rhombohedral Te₄O₉ (space group R3̄, No. 148), Li_Te (6-fold site), sublattice concentration 1/8 / rev-vdW-DF2 (remark: doubtful: the moment doesn't fit the electron count, so bands are partly filled on this k-mesh) / calculated widest gap near the Fermi level: 1.675 eV / calculated gap between filled and empty levels: 0.000 eV
K2CeCu2S4 (space group C2/m) / r²SCAN / hole mass (along b): 0.54 m_e / hole mass (along a): 20 m_e
monoclinic KLaGeSe₄ (space group P2₁, No. 4) / r²SCAN and r²SCAN+rVV10 (remark: signs depend on the cell's orientation) / electrons' part of the Pockels coefficient (r22): -2.42 pm/V / electrons' part of the Pockels coefficient (r32): 0.82 pm/V / electrons' part of the Pockels coefficient (r52): 0.06 pm/V / electrons' part of the Pockels coefficient (r12): 0.56 pm/V / electrons' part of the Pockels coefficient (r61): 0.56 pm/V / electrons' part of the Pockels coefficient (r43): 0.62 pm/V
trigonal KSrCuF₆ (space group P312, No. 149) / r²SCAN shifted to the HSE06 gap / onset of direct absorption at 1 per μm: 4.29 eV / calculated onset above band gap: 0.02 eV / onset of direct absorption at 10 per μm: 4.29 eV / direct absorption at 589 nm: 0.00 per μm / efficiency of an ideal solar cell 0.5 μm thick by direct absorption: 0.0 %
trigonal SrZn₂F₆(101̄0) (space group P3̄1m, No. 162), half a plane of SrF₂ termination above Zn, from the bulk band edges / r²SCAN / surface ionization energy: 7.92 eV
Ti6Ge5 (space group Ibam), (010) surface / r²SCAN / work function: 4.45 eV
gamma-Mg₂GeO₄, +3% strain applied along the [001] axis / HSE06 / density: 4.328 g/cm³ / mean distance to the nearest neighbour: 1.862 Å / shortest distance from Ge to its first shell of neighbours: 1.784 Å / longest distance from Ge to its first shell of neighbours: 1.784 Å / mean transverse strain: -0.805 % [observed: unstrained Mg2GeO4 (spinel, Fd-3m): density 4.389 g/cm³ (single crystal, 298 K)]
trigonal Cs₂LiIrBr₆ (space group P3̄m1, No. 164) / HSE06 / calculated smallest direct gap: 3.125 eV